Simulation summary

ScSbFe$_{2}$O$_{6}$ (space group No. 146) by PBEsol+DMFT (remark: not the ground state) → largest long-lived d-shell local moment in the paramagnetic state 3.858 μ_B, max. d-shell μ$_{inst}$ 3.879 μ_B
La3RhPt2Sn3 (space group P-62m), (10-10) surface, 6.6 Å film by HSE06 (remark: doubtful: it includes the strain energy of another functional's geometry) → surface energy σ 1.19 J/m^2